Computed values

compound, symmetry, theory, remark, result
potassium auride (KAu), "P-6m2, no. 187", DFT-LDA, -, unit cell volume (Z = 1) 63.32 Å³; volume per atom 31.66 Å³
CdHgS2, "R3m, no. 160", GGA-PBEsol, -, unit cell volume (hexagonal axes) 300.3 Å³; number of formula units Z 3
Hf3Pd2Sn3, P-62m, r²SCAN+SOC, -, unit-cell volume (Z = 1) 161.8 Å³
SrNiPt, "Imma, no. 74", SevenNet-0 (machine-learned potential), -, volume of the unit cell (12 atoms) 225.5 Å³; volume per atom 18.79 Å³
Sc5Ge2Sb2, "Cmce, no. 64", r2SCAN meta-GGA, -, cell volume 792.0 Å³; number of formula units Z 4
Sr3HfZr2O9, "P4/mmm, no. 123", revTPSS, -, unit-cell volume (15 atoms) 213.8 Å³
Ca2MgN6C6O6, "R-3, no. 148", GGA-PBEsol, -, "unit-cell volume (hexagonal axes, Z = 3) 627.5 Å³; volume per atom 9.961 Å³"
Cd2Ge7O16, "P-4b2, no. 117", HSE06 hybrid DFT, -, cell volume (50 atoms) 595.0 Å³
CeNi, "Pm-3m, no. 221", GGA-PBEsol, -, volume of the conventional unit cell 37.51 Å³; number of atoms in the cell 2
NbVN2, "Imm2, no. 44", SevenNet-l3i5 (machine-learned potential), -, volume of the conventional unit cell 80.15 Å³; number of formula units Z 2; volume per atom 10.02 Å³
Ti2Si2AsTe, "P4/nmm, no. 129", r2SCAN meta-GGA, -, cell volume (12 atoms) 205.4 Å³
Mn2PtSn, "F-43m, no. 216", r2SCAN meta-GGA, not the ground state, conventional cell volume 266.0 Å³; number of formula units Z 4